Calculated properties

formula & symmetry & system & method & calculated energy band gap [eV] & lab value \\
\hline
orthorhombic CsLu$_7$Se$_{11}$ & Cmce, No. 64 & structure relaxed with r2SCAN+rVV10 & HSE06 with spin-orbit coupling & 2.09 & - \\
CdMn2O4 & I41/amd & - & GW (G₀W₀@r2SCAN) & 2.33 & - \\
tetragonal TlAgI$_2$ & I4/mcm, No. 140 & - & DD-RSH-CAM with spin-orbit coupling & 2.08 & - \\
orthorhombic InAl$_3$P$_4$ & Amm2, No. 38 & P = 1.5 GPa & HSE06 hybrid DFT & 2.04 & - \\
B2AsP & I-42d & - & GW (G₀W₀@r2SCAN) & 2.04 & - \\
orthorhombic K$_2$Cd$_3$Te$_4$ & Pnma, No. 62 & - & HSE06 hybrid DFT & 2.36 & K2Cd3Te4 (phase not stated): band gap 2.26 eV \\
cubic Ca$_6$TiO$_8$ & Fm-3m, No. 225 & - & evGW0 & 6.59 & - \\
orthorhombic Al$_5$As$_3$Sb$_2$ & Imm2, No. 44 & - & r2SCAN meta-GGA & 1.03 & - \\